First-principles data

Within r²SCAN, FeCo₅Al₆ (space group Cmmm) is found to have a spontaneous magnetization of 0.011 T and a P(E_F) of 1 %.

Within r²SCAN, MnRh2Ir8 (space group C2/m) is found to have a spontaneous magnetization of 0.16 T and a P(E_F) of 4 %.

Within r2SCAN+U, La₃CeO₄Cl₄ (space group Pmm2) is found to have a spontaneous magnetization of 0.050 T.

Ba₄GeBi (space group C2/c) was studied in r²SCAN, where its spontaneous magnetization equals 0.038 T and its P(E_F) equals -34 %.

Zr3Cu2Zn (space group Cmmm) was studied in r²SCAN, where its spontaneous magnetization equals 0.18 T and its P(E_F) equals -33 %.

MnNi3 (space group I4/mmm) was studied in r²SCAN, where its spontaneous magnetization equals 1.46 T and its P(E_F) equals -65 %. Experiment gives MnNi3 (Pm-3m) a saturation magnetisation of 1.13 T (aged for maximum atomic ordering, approximate value).

Within r²SCAN, YTiIr₂ (space group Fm3̄m) is found to have a spontaneous magnetization of 0.10 T and a P(E_F) of 5 %.

CeAc(BO₃)₂ (space group C2/c) was studied in r2SCAN+U, where its spontaneous magnetization equals 0.087 T.

Within r²SCAN, VRh₂Pt₈ (space group C2/m) is found to have a spontaneous magnetization of 0.10 T and a P(E_F) of -13 %.

Ag₃MnF₈ (space group R3̄) was studied in r2SCAN+U, where its spontaneous magnetization equals 0.14 T and its P(E_F) equals 100 %.

TlMnVBr₆ (space group C2) was studied in r2SCAN+U+rVV10, where its spontaneous magnetization equals 0.29 T.

Within r2SCAN+U, CaCu3Co4O12 (space group Im-3) is found to have a spontaneous magnetization of 0.028 T and a P(E_F) of -32 %.